Computed values

PBEsol+DMFT predicts that a (111) film of VRu3 (about 9 Å thick, with Ir for the outermost Ru) has an electronic heat capacity coefficient γ of 11.528 mJ/(mol K²).
PBEsol+DMFT predicts that the (10-10) surface of La₃CoGa₃Sn₂ (No. 189) (thickness t = 6.4 Å) has an electronic heat capacity coefficient γ of 14.733 mJ/(mol K²).
PBEsol+DMFT predicts that ordered VSe₀.₅S₀.₅ (No. 26) has an electronic heat capacity coefficient γ of 3.844 mJ/(mol K²).
PBEsol+DMFT gives FeCoSb₄ (No. 10) an electronic heat capacity coefficient γ of 17.496 mJ/(mol K²).
PBEsol+DMFT gives Co₅Al (No. 189) (under biaxial strain of -2% in the (0001) plane) an electronic heat capacity coefficient γ of 61.86 mJ/(mol K²).
PBEsol+DMFT gives V₂Pd₅Rh (No. 139) an electronic heat capacity coefficient γ of 75.160 mJ/(mol K²).
PBEsol+DMFT predicts that TiAlGe (P-62m) (on the lattice of ScAlGe) has an electronic heat capacity coefficient γ of 8.985 mJ/(mol K²).
PBEsol+DMFT gives CrMoAs₂ (No. 26) (under an applied pressure of 4 GPa) an electronic heat capacity coefficient γ of 13.544 mJ/(mol K²).